{"compound": "K5VI8", "space_group": "Cmmm", "method": "r²SCAN+U+rVV10", "closest V–I contact distance [Å]": 2.79, "closest K–I contact distance [Å]": 3.43}
{"compound": "Pu3Sb", "space_group": "Pm-3m", "method": "r²SCAN+rVV10", "Pu–Pu nearest-neighbor distance [Å]": 3.34, "closest Pu–Sb contact distance [Å]": 3.34}
{"compound": "Zr3TiN4", "space_group": "Pm-3m", "method": "r2SCAN meta-GGA", "closest Ti–N contact distance [Å]": 2.26, "closest Zr–N contact distance [Å]": 2.26}
{"compound": "SrLaY2Ru", "space_group": "P4/mmm", "method": "r2SCAN meta-GGA", "closest La–Ru contact distance [Å]": 2.79, "closest Y–Ru contact distance [Å]": 2.79, "closest Sr–La contact distance [Å]": 3.94}
{"compound": "Ba3In2O5F2", "space_group": "I4/mmm", "method": "r2SCAN meta-GGA", "closest In–O contact distance [Å]": 2.09, "closest In–F contact distance [Å]": 2.55, "closest Ba–O contact distance [Å]": 2.67}
{"compound": "CuAlSeS", "space_group": "Cc", "method": "r2SCAN meta-GGA", "closest Al–S contact distance [Å]": 2.27, "closest Cu–S contact distance [Å]": 2.29, "closest Al–Se contact distance [Å]": 2.39}
{"compound": "CaMnO3", "space_group": "I4/mcm", "method": "r²SCAN+U", "closest Mn–O contact distance [Å]": 1.89, "closest Ca–O contact distance [Å]": 2.38}
{"compound": "Sc2NbMn5B2", "space_group": "P4/mbm", "method": "r2SCAN meta-GGA", "closest Mn–B contact distance [Å]": 2.18, "closest Nb–Mn contact distance [Å]": 2.66, "closest Sc–B contact distance [Å]": 2.69}
{"compound": "YMg3Ag2", "space_group": "P63/mmc", "method": "r2SCAN meta-GGA", "closest Mg–Ag contact distance [Å]": 2.80, "Mg–Mg nearest-neighbor distance [Å]": 2.99, "closest Y–Ag contact distance [Å]": 3.16}
{"compound": "YScInGa", "space_group": "P4mm", "method": "r2SCAN meta-GGA", "closest Sc–Ga contact distance [Å]": 2.93, "closest Sc–In contact distance [Å]": 3.07, "closest Y–Ga contact distance [Å]": 3.10}
{"compound": "NaAgAl2Te4", "space_group": "I-4", "method": "r²SCAN+rVV10", "closest Al–Te contact distance [Å]": 2.61, "closest Ag–Te contact distance [Å]": 2.84, "closest Na–Te contact distance [Å]": 2.97}
{"compound": "Sc8Te3", "space_group": "C2/m", "method": "r2SCAN meta-GGA", "closest Sc–Te contact distance [Å]": 2.91, "Sc–Sc nearest-neighbor distance [Å]": 3.00}